Compound, Symmetry, Method, ε(0)
BaPtWO6, P312, GGA-PBEsol, 14.8